First-principles data

orthorhombic GaKH4 [Pnma, no. 62] / r2SCAN / rms displacement at 298 K (K, a) 0.173 Å / rms displacement at 298 K (K, b) 0.203 Å / rms displacement at 298 K (K, c) 0.184 Å / rms displacement at 298 K (Ga, a) 0.169 Å / rms displacement at 298 K (Ga, b) 0.172 Å / rms displacement at 298 K (Ga, c) 0.165 Å
trigonal Sr2BaTe3 [P-3m1, no. 164] / r²SCAN+rVV10 / rms displacement at 298 K (Ba, c) 0.110 Å / rms displacement at 298 K (Ba, perpendicular to c) 0.106 Å / rms displacement at 298 K (Sr, c) 0.110 Å / rms displacement at 298 K (Sr, perpendicular to c) 0.109 Å / rms displacement at 298 K (Te, c) 0.107 Å / rms displacement at 298 K (Te, perpendicular to c) 0.106 Å
6H-Ir2CaBa3O9 [C2/c, no. 15] / r2SCAN / rms displacement at 298 K (Ir, a) 0.066 Å / rms displacement at 298 K (Ir, b) 0.066 Å / rms displacement at 298 K (Ir, c) 0.062 Å / rms displacement at 298 K (O, a) 0.106 Å / rms displacement at 298 K (O, b) 0.106 Å / rms displacement at 298 K (O, c) 0.104 Å
monoclinic ZnSiAsP [Cc, no. 9] / r2SCAN / rms displacement at 298 K (As, a) 0.079 Å / rms displacement at 298 K (As, b) 0.080 Å / rms displacement at 298 K (As, c) 0.083 Å / rms displacement at 298 K (P, a) 0.079 Å / rms displacement at 298 K (P, b) 0.080 Å / rms displacement at 298 K (P, c) 0.077 Å
Fe4TeSe3 [Amm2] / r²SCAN+rVV10 / rms displacement at 298 K (Fe, a) 0.099 Å / rms displacement at 298 K (Fe, b) 0.100 Å / rms displacement at 298 K (Fe, c) 0.136 Å / rms displacement at 298 K (Te, a) 0.107 Å / rms displacement at 298 K (Te, b) 0.114 Å / rms displacement at 298 K (Te, c) 0.111 Å
orthorhombic CoCu2O3 [Pmmn, no. 59] / r²SCAN+U / rms displacement at 298 K (Cu, a) 0.065 Å / rms displacement at 298 K (Cu, b) 0.080 Å / rms displacement at 298 K (Cu, c) 0.096 Å / rms displacement at 298 K (Co, a) 0.073 Å / rms displacement at 298 K (Co, b) 0.081 Å / rms displacement at 298 K (Co, c) 0.090 Å
orthorhombic VCs2F6 [Cmcm, no. 63] / r²SCAN+U / rms displacement at 298 K (F, a) 0.148 Å / rms displacement at 298 K (F, b) 0.171 Å / rms displacement at 298 K (F, c) 0.175 Å
orthorhombic Zn2SiO5 [Imm2, no. 44] / r2SCAN / rms displacement at 298 K (O, a) 0.104 Å / rms displacement at 298 K (O, b) 0.106 Å / rms displacement at 298 K (O, c) 0.114 Å
K2Y4Cu4Se9 [C2/m] / r2SCAN / rms displacement at 298 K (Cu, a) 0.129 Å / rms displacement at 298 K (Cu, b) 0.118 Å / rms displacement at 298 K (Cu, c) 0.128 Å / rms displacement at 298 K (Se, a) 0.096 Å / rms displacement at 298 K (Se, b) 0.092 Å / rms displacement at 298 K (Se, c) 0.100 Å
monoclinic SnCuYSe3 [P21/m, no. 11] / r2SCAN / rms displacement at 298 K (Y, a) 0.101 Å / rms displacement at 298 K (Y, b) 0.106 Å / rms displacement at 298 K (Cu, a) 0.158 Å / rms displacement at 298 K (Cu, b) 0.130 Å / rms displacement at 298 K (Cu, c) 0.141 Å
tetragonal VNbBa2O6 [I4/mmm, no. 139] / r²SCAN+U / rms displacement at 298 K (Ba, c) 0.073 Å / rms displacement at 298 K (Ba, perpendicular to c) 0.077 Å / rms displacement at 298 K (Nb, c) 0.053 Å / rms displacement at 298 K (Nb, perpendicular to c) 0.056 Å / rms displacement at 298 K (V, c) 0.057 Å / rms displacement at 298 K (V, perpendicular to c) 0.059 Å
FeC2O4·2H2O [C2/c] / r²SCAN+U+rVV10 / rms displacement at 298 K (C, a) 0.135 Å / rms displacement at 298 K (C, b) 0.097 Å / rms displacement at 298 K (C, c) 0.121 Å / rms displacement at 298 K (O, a) 0.168 Å / rms displacement at 298 K (O, b) 0.114 Å / rms displacement at 298 K (O, c) 0.142 Å